First-principles data

Calculations on ScZrRh (Cmcm, no. 63) with DFT (r2SCAN) yield a ρλ along the worst axis of 32.6 ×10⁻¹⁶ Ω m².

Calculations on CoNi14Rh (Amm2, no. 38) with DFT (r2SCAN) yield a ρλ along the worst axis of 9.90 ×10⁻¹⁶ Ω m² and a current spin polarization of 50 %.

Calculations on Ni5Pt4Cu4 (I4/m, no. 87) with DFT (r2SCAN) yield a ρλ along the worst axis of 13.3 ×10⁻¹⁶ Ω m² and a current spin polarization of 60 %.

Calculations on La2C2S (C2/c, no. 15) with DFT (r2SCAN) yield a ρλ along the worst axis of 85.8 ×10⁻¹⁶ Ω m².

With DFT (r2SCAN), we obtain for Mn2RhS4 (C2/m) a ρλ along the worst axis of 122 ×10⁻¹⁶ Ω m².

Calculations on SrBiMn2O6 (Cm, no. 8) with r2SCAN+U yield a ρλ along the worst axis of 32.8 ×10⁻¹⁶ Ω m² and a current spin polarization of 100 %.

With DFT (r2SCAN), we obtain for MoRuP2 (P63/mmc, no. 194) a ρλ along the worst axis of 29.0 ×10⁻¹⁶ Ω m².

With DFT (r2SCAN), we obtain for Ba2PdAl3 (P63/mmc, no. 194) a ρλ along the worst axis of 20.9 ×10⁻¹⁶ Ω m².

Calculations on V3Mo3Ge2 (R32, no. 155) with DFT (r2SCAN) yield a ρλ along the worst axis of 19.9 ×10⁻¹⁶ Ω m².

With DFT (r2SCAN), we obtain for ScZrAs (P4/nmm, no. 129) a ρλ along the worst axis of 34.6 ×10⁻¹⁶ Ω m².

Calculations on Mg14HfAl (Amm2) with DFT (r2SCAN) yield a ρλ along the worst axis of 21.4 ×10⁻¹⁶ Ω m².

With DFT (r2SCAN), we obtain for MgPd3B (P4/mbm, no. 127) a ρλ along the worst axis of 16.7 ×10⁻¹⁶ Ω m².

Calculations on Ti2Mn4Ge3C3 (C2/c, no. 15) with DFT (r2SCAN) yield a ρλ along the worst axis of 36.9 ×10⁻¹⁶ Ω m².

With DFT (r2SCAN), we obtain for molybdenum tetraphosphide (C2/c, no. 15) a ρλ along the worst axis of 212 ×10⁻¹⁶ Ω m².

Calculations on Pd5Al2 (Ibam, no. 72) with DFT (r2SCAN) yield a ρλ along the worst axis of 17.6 ×10⁻¹⁶ Ω m².

Calculations on La4MgIn2 (R-3m, no. 166) with DFT (r2SCAN) yield a ρλ along the worst axis of 118 ×10⁻¹⁶ Ω m².

With DFT (r2SCAN), we obtain for Au8ZnAl2 (P-1, no. 2) a ρλ along the worst axis of 19.2 ×10⁻¹⁶ Ω m².

With DFT (r2SCAN), we obtain for Sc6Pd5Ag (Immm, no. 71) a ρλ along the worst axis of 10.3 ×10⁻¹⁶ Ω m².

Calculations on Sr2RhPt3Zn4 (P-4m2, no. 115) with DFT (r2SCAN) yield a ρλ along the worst axis of 38.8 ×10⁻¹⁶ Ω m².

With DFT (r2SCAN), we obtain for Au2InAl3 (P-4m2, no. 115) a ρλ along the worst axis of 12.5 ×10⁻¹⁶ Ω m².

With DFT (r2SCAN), we obtain for Pd8AlGe2 (C2/m, no. 12) a ρλ along the worst axis of 15.4 ×10⁻¹⁶ Ω m².

With DFT (r2SCAN), we obtain for Sr2Zn6Sn3 (P-62m, no. 189) a ρλ along the worst axis of 74.6 ×10⁻¹⁶ Ω m².

Calculations on TiVCr (Amm2, no. 38) with DFT (r2SCAN) yield a ρλ along the worst axis of 26.5 ×10⁻¹⁶ Ω m².

Calculations on Fr3Rb2(O2)4 (C2/m, no. 12) with r2SCAN+rVV10 yield a ρλ along the worst axis of 411 ×10⁻¹⁶ Ω m² and a current spin polarization of -100 %.